Calculated properties

Au2Mg5Y (space group Immm, No. 71)
functional: r2SCAN
volume-normalised absorption cross-section of a small spherical particle in water over 400–700 nm: 19 μm²/μm³
volume-normalised absorption cross-section of a small spherical particle in water over 700–1350 nm: 4.1 μm²/μm³

Bi3Sn2Ba (space group Pmmn, No. 59)
functional: r²SCAN+rVV10
volume-normalised absorption cross-section of a small spherical particle in water over 400–700 nm: 11 μm²/μm³
volume-normalised absorption cross-section of a small spherical particle in water over 700–1350 nm: 3.7 μm²/μm³

SnAlMo3Nb3 (space group R3, No. 146)
functional: r2SCAN
volume-normalised absorption cross-section of a small spherical particle in water over 400–700 nm: 9.6 μm²/μm³
volume-normalised absorption cross-section of a small spherical particle in water over 700–1350 nm: 3.7 μm²/μm³

Fe2NbTa (space group P4/mmm, No. 123)
functional: r2SCAN
volume-normalised absorption cross-section of a small spherical particle in water over 400–700 nm: 11 μm²/μm³
volume-normalised absorption cross-section of a small spherical particle in water over 700–1350 nm: 4.4 μm²/μm³

RuMg2Y3 (space group Cmmm, No. 65)
functional: r2SCAN
volume-normalised absorption cross-section of a small spherical particle in water over 400–700 nm: 19 μm²/μm³
volume-normalised absorption cross-section of a small spherical particle in water over 700–1350 nm: 6.9 μm²/μm³

Au2MnIn (space group Fm-3m)
functional: r2SCAN
volume-normalised absorption cross-section of a small spherical particle in water over 400–700 nm: 21 μm²/μm³
volume-normalised absorption cross-section of a small spherical particle in water over 700–1350 nm: 3.7 μm²/μm³

Pt2Pd5Zr (space group Pbam, No. 55)
functional: r2SCAN
volume-normalised absorption cross-section of a small spherical particle in water over 400–700 nm: 14 μm²/μm³
volume-normalised absorption cross-section of a small spherical particle in water over 700–1350 nm: 3.1 μm²/μm³

PtAuIn2 (space group P-3m1)
functional: r2SCAN
volume-normalised absorption cross-section of a small spherical particle in water over 400–700 nm: 21 μm²/μm³
volume-normalised absorption cross-section of a small spherical particle in water over 700–1350 nm: 5.4 μm²/μm³

ScTaFe4 (space group F-43m)
functional: r2SCAN
volume-normalised absorption cross-section of a small spherical particle in water over 400–700 nm: 12 μm²/μm³
volume-normalised absorption cross-section of a small spherical particle in water over 700–1350 nm: 3.5 μm²/μm³

La4Ba2Sb3N2 (space group I4/mmm, No. 139)
functional: r²SCAN+rVV10
volume-normalised absorption cross-section of a small spherical particle in water over 400–700 nm: 8.6 μm²/μm³
volume-normalised absorption cross-section of a small spherical particle in water over 700–1350 nm: 3.1 μm²/μm³

BaCu3Si2 (space group C2/m)
functional: r2SCAN
volume-normalised absorption cross-section of a small spherical particle in water over 400–700 nm: 20 μm²/μm³
volume-normalised absorption cross-section of a small spherical particle in water over 700–1350 nm: 6.4 μm²/μm³

Zn3Ni20B6 (space group Fm-3m, No. 225)
functional: r2SCAN
volume-normalised absorption cross-section of a small spherical particle in water over 400–700 nm: 20 μm²/μm³
volume-normalised absorption cross-section of a small spherical particle in water over 700–1350 nm: 4.1 μm²/μm³

Sc2IrGa (space group Fm-3m)
functional: r2SCAN
volume-normalised absorption cross-section of a small spherical particle in water over 400–700 nm: 15 μm²/μm³
volume-normalised absorption cross-section of a small spherical particle in water over 700–1350 nm: 6.9 μm²/μm³

Ca2PdCu2 (space group Immm)
functional: r2SCAN
volume-normalised absorption cross-section of a small spherical particle in water over 400–700 nm: 25 μm²/μm³
volume-normalised absorption cross-section of a small spherical particle in water over 700–1350 nm: 7.8 μm²/μm³

Pt5Pd4Co (space group P4/mmm, No. 123)
functional: r2SCAN
volume-normalised absorption cross-section of a small spherical particle in water over 400–700 nm: 12 μm²/μm³
volume-normalised absorption cross-section of a small spherical particle in water over 700–1350 nm: 2.4 μm²/μm³

Zn4Ir3Ni (space group I4/mmm, No. 139)
functional: r2SCAN
volume-normalised absorption cross-section of a small spherical particle in water over 400–700 nm: 19 μm²/μm³
volume-normalised absorption cross-section of a small spherical particle in water over 700–1350 nm: 6.2 μm²/μm³

Y3RhPt2Zn3 (space group P-62m)
functional: r2SCAN
volume-normalised absorption cross-section of a small spherical particle in water over 400–700 nm: 20 μm²/μm³
volume-normalised absorption cross-section of a small spherical particle in water over 700–1350 nm: 5.1 μm²/μm³

TiPd2Ag (space group P4/mmm)
functional: r2SCAN
volume-normalised absorption cross-section of a small spherical particle in water over 400–700 nm: 9.9 μm²/μm³
volume-normalised absorption cross-section of a small spherical particle in water over 700–1350 nm: 4.1 μm²/μm³

C15b Be5Au
functional: r2SCAN
volume-normalised absorption cross-section of a small spherical particle in water over 400–700 nm: 8.5 μm²/μm³
volume-normalised absorption cross-section of a small spherical particle in water over 700–1350 nm: 12 μm²/μm³

ZnAu2Ag8 (space group C2/m, No. 12)
functional: r2SCAN
volume-normalised absorption cross-section of a small spherical particle in water over 400–700 nm: 45 μm²/μm³
volume-normalised absorption cross-section of a small spherical particle in water over 700–1350 nm: 0.66 μm²/μm³

RuB (space group P-6m2)
functional: r2SCAN
volume-normalised absorption cross-section of a small spherical particle in water over 400–700 nm: 13 μm²/μm³
volume-normalised absorption cross-section of a small spherical particle in water over 700–1350 nm: 6.1 μm²/μm³

In3La7N2 (space group Cmmm, No. 65)
functional: r2SCAN
volume-normalised absorption cross-section of a small spherical particle in water over 400–700 nm: 22 μm²/μm³
volume-normalised absorption cross-section of a small spherical particle in water over 700–1350 nm: 4.6 μm²/μm³

Pt3Pd4P2 (space group P-1, No. 2)
functional: r2SCAN
volume-normalised absorption cross-section of a small spherical particle in water over 400–700 nm: 17 μm²/μm³
volume-normalised absorption cross-section of a small spherical particle in water over 700–1350 nm: 4.9 μm²/μm³

PtPd3La2P4 (space group P-4m2, No. 115)
functional: r2SCAN
volume-normalised absorption cross-section of a small spherical particle in water over 400–700 nm: 17 μm²/μm³
volume-normalised absorption cross-section of a small spherical particle in water over 700–1350 nm: 8.1 μm²/μm³